HfAuAl (P-6m2, #187) by r2SCAN meta-GGA -> unit cell volume (Z = 1) 53.97 Å³, volume per atom 17.99 Å³
CaIrO4 (P2/c, #13) by r2SCAN meta-GGA -> conventional cell volume (Z = 2) 153.6 Å³
GaBr2I (P63/mmc, #194) by DFT-LDA (remark: doubtful: it relaxed to a cell whose proportions differ from the given one's by over 8%) -> unit cell volume 278.6 Å³, number of atoms in the cell 8
HgZnSe2 (Cm, #8) by PET-MAD-S 1.6 (machine-learned potential) -> cell volume (8 atoms) 208.8 Å³, volume per atom 26.10 Å³
CuMoSe2F (P-6m2) by r2SCAN meta-GGA -> volume of the conventional unit cell (5 atoms) 85.10 Å³
Y3Si6N11 (P4bm) by DFT (PBE) -> volume of the conventional unit cell (40 atoms) 484.9 Å³, volume per atom 12.12 Å³
Sc2Co3Ir (R-3m, #166) by SevenNet-l3i5 (machine-learned potential) -> unit-cell volume (hexagonal axes, Z = 3) 261.3 Å³
H2Si2O3 (R-3, #148) by r2SCAN+rVV10 -> cell volume (hexagonal axes, 84 atoms) 1015 Å³, volume per atom 12.08 Å³
CuIn2Si2N5 (R-3m, #166) by r2SCAN meta-GGA -> unit-cell volume (hexagonal axes) 345.9 Å³, number of atoms in the cell 30, volume per atom 11.53 Å³
cubic ScN by PET-MAD-S 1.6 (machine-learned potential) -> conventional cell volume 89.81 Å³, number of atoms in the cell 8, volume per atom 11.23 Å³
Na3Mg2SbS6 (C2/m, #12) by r2SCAN+rVV10 -> unit cell volume 475.4 Å³, number of atoms in the cell 24
Mg3SnGe2Si2N8 (P1, #1) by SevenNet-0 (machine-learned potential) -> unit-cell volume 195.7 Å³, number of formula units Z 1
Mg3ZnO4 (Pm-3m, #221) by DFT (PBE) -> volume of the conventional unit cell 78.18 Å³, number of formula units Z 1
LaCo2Ag (P4/mmm) by r2SCAN meta-GGA -> unit cell volume (Z = 1) 69.50 Å³
HfPdAgGa (F-43m, #216) by DFT-LDA -> cell volume (16 atoms) 255.8 Å³
GaRuNbO6 (P42nm, #102) by r2SCAN meta-GGA -> volume of the conventional unit cell 193.9 Å³, number of formula units Z 2
LuTaGe4 (Amm2, #38) by DFT (PBEsol) (remark: doubtful: it relaxed to a cell whose proportions differ from the given one's by over 8%) -> unit cell volume (Z = 2) 210.9 Å³
CoP2O6 (P-31m, #162) by DFT (PBEsol) (remark: not the ground state) -> volume of the unit cell (Z = 1) 77.22 Å³
Zn6Te3S2Se (P-4m2, #115) by Stillinger-Weber (force field) -> unit cell volume (Z = 1) 296.2 Å³
Fe3CoS6 (R-3) by N12 -> cell volume V (hexagonal axes, 30 atoms) 410.1 Å³
Cu2InAlS3Se (P1, #1) by r2SCAN meta-GGA -> unit cell volume (8 atoms) 164.1 Å³, volume per atom 20.51 Å³
InO (I4/mmm, #139) by DFT (PBEsol) -> unit-cell volume 144.0 Å³, number of formula units Z 4
HgGa2As2 (Cmmm) by PET-OMAD-S (machine-learned potential) -> volume of the unit cell (10 atoms) 204.2 Å³
cubic Ba2BiTaO6 by DFT (PBEsol) -> cell volume 629.5 Å³, number of atoms in the cell 40, volume per atom 15.74 Å³
MoSeS (P3m1, #156) by r2SCAN+rVV10 -> unit cell volume 116.0 Å³, number of atoms in the cell 6
CdHg3Se2Te2 (Cmm2, #35) by Stillinger-Weber (force field) -> volume of the unit cell 493.0 Å³, number of formula units Z 2, volume per atom 30.81 Å³
LaOBr (P4/nmm, #129) by r2SCAN+rVV10 -> unit cell volume 127.3 Å³, number of atoms in the cell 6
Na4Y3CrS8 (R-3m, #166) by r2SCAN meta-GGA -> unit cell volume (hexagonal axes, Z = 3) 1033 Å³
WSeS (P-6m2) by r2SCAN+rVV10 -> unit cell volume (18 atoms) 348.7 Å³
Nb3VCr2Co2 (Cmmm) by r2SCAN meta-GGA -> unit cell volume 437.9 Å³, number of atoms in the cell 32
V3Pd2 (I4/mmm, #139) by r2SCAN meta-GGA -> unit-cell volume (10 atoms) 138.9 Å³
AlIn3N4 (P-43m, #215) by PET-OMat-S (machine-learned potential) -> unit cell volume 116.3 Å³, number of formula units Z 1, volume per atom 14.54 Å³